We ran r²SCAN on Ca2HfTiO6 [R-3, #148] and found that its unit cell volume (hexagonal axes, 60 atoms) is 769.2 Å³. When CSe2 [Cmce, #64] is calculated with LDA, the unit cell volume (12 atoms) is 289.0 Å³. When Ba2LuTaO6 [P4/mmm] is calculated with MACE-MPA-0 (machine-learned potential), the unit cell volume is 152.0 Å³ and the number of atoms in the cell is 10. When Si3C2Sn [P3m1, #156] is calculated with r2SCAN+D3(BJ)-ATM+SOC, the unit-cell volume is 181.5 Å³ and the number of formula units Z is 2. We ran r²SCAN on Sc3Zr3FeTe2 [P-62m] and found that its conventional cell volume is 196.1 Å³, its number of formula units Z is 1 and its volume per atom is 21.79 Å³. When Sr6AlGaO2 [Fm-3m, #225] is calculated with OFR2, the unit cell volume is 1068 Å³ and the number of formula units Z is 4. When V6GaSn [Pm-3, #200] is calculated with r²SCAN, the unit-cell volume is 119.6 Å³ and the number of atoms in the cell is 8. We ran r2SCAN+U on CoAsO4 [Pmn21, #31] and found that its unit-cell volume is 130.8 Å³, its number of atoms in the cell is 12 and its volume per atom is 10.90 Å³. We ran r²SCAN on MnCrO3 [Pbcn, #60] and found that its cell volume V is 397.2 Å³, its number of atoms in the cell is 40 and its volume per atom is 9.930 Å³. When IrCr2O6 [P42/mnm, #136] is calculated with PBE+U, the conventional cell volume is 191.0 Å³, the number of formula units Z is 2 and the volume per atom is 10.61 Å³. When LiTaS3 [R3c, #161] is calculated with GGA-PBEsol, the volume of the conventional unit cell (hexagonal axes, Z = 6) is 555.3 Å³. When VNi12CuZn2 [P4/mmm, #123] is calculated with r²SCAN, the cell volume V is 174.1 Å³ and the number of formula units Z is 1. When Ta2Mn3Ge [P63/mmc, #194] is calculated with r²SCAN, the unit cell volume is 167.3 Å³ and the number of atoms in the cell is 12. We ran r2SCAN+rVV10 on C8H22MnSi2 [P-1, #2] and found that its unit cell volume is 574.2 Å³ and its number of atoms in the cell is 66. When K2BrI [P4/mmm, #123] is calculated with GGA-PBE, the volume of the unit cell (4 atoms) is 146.9 Å³. When InSb2Se4Br [C2/m, #12] is calculated with r²SCAN, the unit cell volume is 922.6 Å³ and the number of atoms in the cell is 32.